Cu<sub>2</sub>Pt<sub>5</sub>Y<sub>3</sub> [P4/mbm, #127] | r²SCAN | mean Bader basin volume (Y): 14.1 Å³ | mean Bader basin volume (Pt): 22.7 Å³ | mean Bader basin volume (Cu): 11.6 Å³